{"compound": "Na2ZnSiS2Se2", "space_group": "Fmm2, orthorhombic", "method": "GGA-PBEsol", "unit cell volume (Z = 4) [Å³]": 766.2}
{"compound": "Al3NiN", "space_group": "Pm-3m, cubic", "method": "GGA-PBEsol", "unit cell volume (Z = 1) [Å³]": 58.62}
{"compound": "MgPt2", "space_group": "Fd-3m, cubic", "method": "r²SCAN", "unit cell volume (24 atoms) [Å³]": 413.0}
{"compound": "TaN", "space_group": "P-62m", "method": "MACE-MPA-0 (machine-learned potential)", "volume of the unit cell [Å³]": 66.97, "number of formula units Z": 3, "volume per atom [Å³]": 11.16}
{"compound": "ikunolite (Bi4S3)", "method": "r2SCAN+rVV10", "cell volume (hexagonal axes, 21 atoms) [Å³]": 599.7}
{"compound": "SnGeSi10", "space_group": "Pm", "method": "GGA-PBEsol", "unit-cell volume [Å³]": 255.7, "number of formula units Z": 1}
{"compound": "Cd2HgSe2Te", "space_group": "Cm, monoclinic", "method": "r²SCAN", "unit cell volume [Å³]": 372.4, "number of formula units Z": 2, "volume per atom [Å³]": 31.03}
{"compound": "Mg2ZnSSe2", "space_group": "Imm2, orthorhombic", "method": "r²SCAN", "volume of the unit cell (Z = 2) [Å³]": 286.2}
{"compound": "Cs4Co2Se3SF2", "space_group": "Cm, monoclinic", "method": "PET-OMat-S (machine-learned potential)", "cell volume [Å³]": 589.3, "number of atoms in the cell": 24, "volume per atom [Å³]": 24.55}
{"compound": "MgAgTe2", "space_group": "Amm2, orthorhombic", "method": "r²SCAN", "volume of the conventional unit cell [Å³]": 218.9, "number of formula units Z": 2, "volume per atom [Å³]": 27.37}
{"compound": "Ni2Ga3", "space_group": "P-3m1, trigonal", "method": "GGA-PBEsol", "volume of the conventional unit cell [Å³]": 68.07, "number of atoms in the cell": 5, "volume per atom [Å³]": 13.61}
{"compound": "BaAuIn2Ge", "space_group": "I4mm, tetragonal", "method": "r2SCAN+SOC", "volume of the conventional unit cell [Å³]": 257.8, "number of formula units Z": 2}
{"compound": "Sr4Sb2O9", "space_group": "P21/c", "method": "r²SCAN", "unit cell volume [Å³]": 868.8, "number of atoms in the cell": 60, "volume per atom [Å³]": 14.48}
{"compound": "Li2TlAsS4", "space_group": "I-42m, tetragonal", "method": "AM05", "unit cell volume [Å³]": 357.7, "number of formula units Z": 2}
{"compound": "Au3IrI6", "space_group": "R-3", "method": "r2SCAN+D4", "unit-cell volume (hexagonal axes, 30 atoms) [Å³]": 969.6}
{"compound": "KAu3SnSi2Te6", "space_group": "P312, trigonal", "method": "r2SCAN+rVV10", "unit cell volume [Å³]": 404.9, "number of atoms in the cell": 13}
{"compound": "CaPt", "space_group": "Pm-3m, cubic", "method": "r²SCAN", "unit cell volume (Z = 1) [Å³]": 41.56}
{"compound": "TaCI", "space_group": "Pmmn", "method": "r2SCAN+rVV10", "cell volume V [Å³]": 136.7, "number of atoms in the cell": 6}
{"compound": "ZrPtSe2Te2", "space_group": "Pm", "method": "BEEF-vdW", "volume of the conventional unit cell (6 atoms) [Å³]": 163.7}
{"compound": "Zn7Al2", "space_group": "P-31m", "method": "r²SCAN", "unit cell volume [Å³]": 133.0, "number of formula units Z": 1, "volume per atom [Å³]": 14.78}
{"compound": "Cd2SeTe", "space_group": "P4/mmm, tetragonal", "method": "MS2", "unit cell volume [Å³]": 99.10, "number of formula units Z": 1}
{"compound": "ScMoO2", "space_group": "R-3m, rhombohedral", "method": "r2SCAN+rVV10", "cell volume V (hexagonal axes) [Å³]": 150.4, "number of atoms in the cell": 12}
{"compound": "TiNi6P4", "space_group": "P-6m2, hexagonal", "method": "r²SCAN", "volume of the conventional unit cell (11 atoms) [Å³]": 127.0}
{"compound": "RuPtAgAl", "space_group": "F-43m, cubic", "method": "PET-OMat-S (machine-learned potential)", "volume of the conventional unit cell (16 atoms) [Å³]": 242.4}
{"compound": "PbHfO3 (lead hafnate)", "space_group": "C2/m, monoclinic", "method": "r²SCAN", "conventional cell volume (20 atoms) [Å³]": 304.6}
{"compound": "HgZn4Si5As10", "space_group": "C2, monoclinic", "method": "r2SCANh", "cell volume (80 atoms) [Å³]": 1748, "volume per atom [Å³]": 21.85}
{"compound": "Ni2Po2Br", "space_group": "R-3m, rhombohedral", "method": "r²SCAN", "unit cell volume (hexagonal axes) [Å³]": 347.4, "number of formula units Z": 3}
{"compound": "ordered Mg0.8Cd0.2S", "space_group": "I-4m2, tetragonal", "method": "GGA-PBEsol", "unit cell volume (20 atoms) [Å³]": 459.5}
{"compound": "LaRu3Si2", "space_group": "P6/mmm", "method": "vdW-DF", "volume of the unit cell (Z = 1) [Å³]": 105.8}
{"compound": "NiCo", "space_group": "Pm-3m", "method": "PET-OMat-S (machine-learned potential)", "volume of the unit cell [Å³]": 21.89, "number of formula units Z": 1}
{"compound": "SrMg2Zn2", "space_group": "C2/m, monoclinic", "method": "r²SCAN", "cell volume (Z = 2) [Å³]": 251.1}
{"compound": "CuAu-ordered Ga0.5Al0.5N", "method": "GGA-PBEsol", "unit cell volume (4 atoms) [Å³]": 43.72}